Computed values

infinite-layer CaCuO2 by r²SCAN → unit cell volume 46.83 Å³, number of atoms in the cell 4
bismuth iron titanium oxide (Bi6Fe2Ti3O18) (No. 8) by PBE+U → conventional cell volume (Z = 2) 790.5 Å³
rock-salt magnesium selenide by MACE-MPA-0+D3(BJ) (machine-learned potential) → unit cell volume (Z = 4) 159.1 Å³, volume per atom 19.88 Å³
La2YGa2 (P4/mbm) by GGA-PBEsol → unit cell volume 273.5 Å³, number of formula units Z 2